Al5N2P3 (R3m, No. 160), -0.8% uniaxial strain parallel to [11-20] by r²SCAN → ΔE vs. the undeformed cell 0.493 meV/atom, applied uniaxial stress (σ > 0 for tension) -1.232 GPa
Zn7CdSe2Te6 (Pmm2, No. 25), -0.8% isotropic strain within the (010) plane by MACE-MPA-0 (machine-learned potential) → ΔE vs. the undeformed cell 0.974 meV/atom, average in-plane stress (σ_xx + σ_yy)/2 (tensile > 0) -0.671 GPa
BiYSr2O2Te3 (Cm, No. 8), -2.4% isotropic strain within the (001) plane by PET-MAD-S 1.6 (machine-learned potential) → ΔE vs. the undeformed cell 8.645 meV/atom, average in-plane stress (σ_xx + σ_yy)/2 (tensile > 0) -2.162 GPa
Ba6SiGeO2 (I-42m, No. 121), -1.5% uniaxial strain parallel to [110] by mBEEF → ΔE vs. the undeformed cell 1.718 meV/atom, applied uniaxial stress (σ > 0 for tension) -0.911 GPa
AgKCsSb (P2_1/m, No. 11), -3.6% (001) biaxial strain, out-of-plane dimension fixed by r²SCAN → ΔE vs. the undeformed cell 12.76 meV/atom, average in-plane stress (σ_xx + σ_yy)/2 (tensile > 0) -1.642 GPa
Hf2S (P6_3/mmc, No. 194), -2.4% uniaxial strain parallel to [1-100] by MACE-MPA-0 (machine-learned potential) → ΔE vs. the undeformed cell 6.822 meV/atom, applied uniaxial stress (σ > 0 for tension) -4.459 GPa
Ti6PdPt (Pm-3), +0.75% biaxial strain in the (110) plane by PET-OMat-S (machine-learned potential) → ΔE vs. the undeformed cell 1.042 meV/atom, average in-plane stress (σ_xx + σ_yy)/2 (tensile > 0) 1.422 GPa
Ga2AlInTeSe3 (Cm, No. 8), +0.8% isotropic strain within the (100) plane by LDA → ΔE vs. the undeformed cell 0.997 meV/atom, average in-plane stress (σ_xx + σ_yy)/2 (tensile > 0) 0.744 GPa
Rb3NbSeTe3 (R3m), +2.4% biaxial strain in the (0001) plane, other dimensions held by LDA → ΔE vs. the undeformed cell 3.649 meV/atom, average in-plane stress (σ_xx + σ_yy)/2 (tensile > 0) 0.699 GPa
hcp Al, +0.8% uniaxial strain parallel to [0001] by OFR2 (remark: doubtful: the k-mesh, or the interpolation on it, may be too coarse) → ΔE vs. the undeformed cell 0.729 meV/atom, applied uniaxial stress (σ > 0 for tension) 1.581 GPa
Na2KPO3S (Cm, No. 8), -1% isotropic strain within the (001) plane by PBEsol → ΔE vs. the undeformed cell 0.502 meV/atom, average in-plane stress (σ_xx + σ_yy)/2 (tensile > 0) -0.496 GPa
BaB2GeO6 (R-3, No. 148), -0.75% uniaxial strain parallel to [0001] by r²SCAN+D3(BJ) → ΔE vs. the undeformed cell 0.133 meV/atom, applied uniaxial stress (σ > 0 for tension) -0.509 GPa